TiRu7 (Fmm2)
functional: TM
unit cell volume: 439.1 Å³
number of atoms in the cell: 32

NbZrB2 (Amm2)
functional: r²SCAN
unit cell volume (8 atoms): 99.64 Å³

BaBiO3 (C2/m)
functional: r²SCAN
unit cell volume: 678.8 Å³
number of atoms in the cell: 40
volume per atom: 16.97 Å³

TiCr3 (Immm)
functional: LDA
unit cell volume: 94.32 Å³
number of formula units Z: 2

SrLaAsS (R3m)
functional: SevenNet-0 (machine-learned potential)
unit cell volume (hexagonal axes, Z = 3): 350.3 Å³

AgCuMn2As2 (P-4m2)
functional: PBEsol
unit cell volume: 89.31 Å³
number of atoms in the cell: 6
volume per atom: 14.88 Å³

KAg2F3 (Cmc21)
functional: r²SCAN
unit cell volume (Z = 4): 379.0 Å³

Y3Li2Ag (P4/mmm)
functional: r²SCAN+D3(BJ)+SOC
unit cell volume: 147.6 Å³
number of atoms in the cell: 6

WSiC2 (R3m)
functional: PBE
unit cell volume (hexagonal axes, Z = 3): 141.3 Å³

L10 FePd (P4/mmm)
functional: PBEsol
unit cell volume: 26.35 Å³
number of formula units Z: 1

Sc2Co5GaB2 (P4/mbm)
functional: r²SCAN
unit cell volume: 221.6 Å³
number of formula units Z: 2

Pt2NiCu3 (C2/m)
functional: HSE06
unit cell volume: 154.6 Å³
number of atoms in the cell: 12